First-principles data

| Formula | Symmetry | Method | Result |
|---|---|---|---|
| Na2PuBr5 | #63 | r2SCAN+U | electric field gradient V_zz at Na -0.145 ×10²¹ V/m²; asymmetry parameter of the electric field gradient at Na 0.64; magnitude of the Na quadrupole coupling constant 0.365 MHz; highest Na NQR frequency 0.195 MHz |
| Ti2WSn | #123 | DFT (r2SCAN) | electric field gradient V_zz at Sn 3.06 ×10²¹ V/m²; asymmetry parameter of the electric field gradient at Sn 0.00 |
| indium monosulfide | #194 | r2SCAN+rVV10 | electric field gradient V_zz at In -11.5 ×10²¹ V/m²; asymmetry parameter of the electric field gradient at In 0.00; magnitude of the In quadrupole coupling constant 214 MHz; highest In NQR frequency 35.6 MHz; electric field gradient V_zz at S -4.41 ×10²¹ V/m²; asymmetry parameter of the electric field gradient at S 0.00 |
| Mg2NiZn2 | #72 | DFT (r2SCAN) | electric field gradient V_zz at Mg -1.10 ×10²¹ V/m²; asymmetry parameter of the electric field gradient at Mg 0.50; magnitude of the Mg quadrupole coupling constant 5.28 MHz; highest Mg NQR frequency 1.52 MHz; electric field gradient V_zz at Ni -4.29 ×10²¹ V/m²; asymmetry parameter of the electric field gradient at Ni 0.30 |
| LaNi2SnAs | #129 | DFT (r2SCAN) | electric field gradient V_zz at La -2.60 ×10²¹ V/m²; asymmetry parameter of the electric field gradient at La 0.00; magnitude of the La quadrupole coupling constant 12.9 MHz; highest La NQR frequency 2.77 MHz; electric field gradient V_zz at Sn 3.49 ×10²¹ V/m²; asymmetry parameter of the electric field gradient at Sn 0.00 |
| Co5Si3 | #193 | DFT (r2SCAN) | electric field gradient V_zz at Si 3.36 ×10²¹ V/m²; asymmetry parameter of the electric field gradient at Si 0.18 |
| La2RhTe | #11 | r2SCAN+rVV10 | electric field gradient V_zz at Rh -13.9 ×10²¹ V/m²; asymmetry parameter of the electric field gradient at Rh 0.06; electric field gradient V_zz at Te 3.59 ×10²¹ V/m²; asymmetry parameter of the electric field gradient at Te 0.80 |
| Ba2Co(PO4)2 | #14 | r2SCAN+U | electric field gradient V_zz at Co 6.69 ×10²¹ V/m²; asymmetry parameter of the electric field gradient at Co 0.95; magnitude of the Co quadrupole coupling constant 68.0 MHz; highest Co NQR frequency 13.1 MHz |
| NiTi2S4 | #12 | DFT (r2SCAN) | electric field gradient V_zz at Ni -2.21 ×10²¹ V/m²; asymmetry parameter of the electric field gradient at Ni 0.96; magnitude of the Ni quadrupole coupling constant 8.64 MHz; highest Ni NQR frequency 4.94 MHz; electric field gradient V_zz at Ti -1.32 ×10²¹ V/m²; asymmetry parameter of the electric field gradient at Ti 0.54 |
| V3WRu2 | #123 | DFT (r2SCAN) | electric field gradient V_zz at W 15.9 ×10²¹ V/m²; asymmetry parameter of the electric field gradient at W 0.00; electric field gradient V_zz at Ru -2.60 ×10²¹ V/m²; asymmetry parameter of the electric field gradient at Ru 0.00; magnitude of the Ru quadrupole coupling constant 29.0 MHz; highest Ru NQR frequency 8.69 MHz |
| LiAgHg2Br6 | R-3 | r2SCAN+rVV10 | electric field gradient V_zz at Li 0.00 ×10²¹ V/m²; electric field gradient V_zz at Br 34.1 ×10²¹ V/m²; asymmetry parameter of the electric field gradient at Br 0.45; magnitude of the Br quadrupole coupling constant 255 MHz |
| Co5CuGa6 | #10 | DFT (r2SCAN) | electric field gradient V_zz at Cu -1.28 ×10²¹ V/m²; asymmetry parameter of the electric field gradient at Cu 0.48; magnitude of the Cu quadrupole coupling constant 6.78 MHz; highest Cu NQR frequency 3.52 MHz |
| SrCoNbO5 | #15 | r2SCAN+U | electric field gradient V_zz at Sr 10.9 ×10²¹ V/m²; asymmetry parameter of the electric field gradient at Sr 0.08; magnitude of the Sr quadrupole coupling constant 80.3 MHz; highest Sr NQR frequency 13.4 MHz; electric field gradient V_zz at Co -14.6 ×10²¹ V/m²; asymmetry parameter of the electric field gradient at Co 0.38 |
| La3UO6Cl3 | #176 | DFT (r2SCAN) | electric field gradient V_zz at O 1.12 ×10²¹ V/m²; asymmetry parameter of the electric field gradient at O 0.04; magnitude of the O quadrupole coupling constant 0.694 MHz; highest O NQR frequency 0.208 MHz; electric field gradient V_zz at Cl -2.20 ×10²¹ V/m²; asymmetry parameter of the electric field gradient at Cl 0.68 |
| Sr2La2CoW2O12 | #166 | r2SCAN+U | electric field gradient V_zz at Sr -1.07 ×10²¹ V/m²; asymmetry parameter of the electric field gradient at Sr 0.00; magnitude of the Sr quadrupole coupling constant 7.90 MHz; highest Sr NQR frequency 1.32 MHz; electric field gradient V_zz at La -8.24 ×10²¹ V/m²; asymmetry parameter of the electric field gradient at La 0.00 |
| Tb3ReO7 | #38 | DFT (r2SCAN) | electric field gradient V_zz at Re -18.0 ×10²¹ V/m²; asymmetry parameter of the electric field gradient at Re 0.28; magnitude of the Re quadrupole coupling constant 843 MHz; highest Re NQR frequency 249 MHz |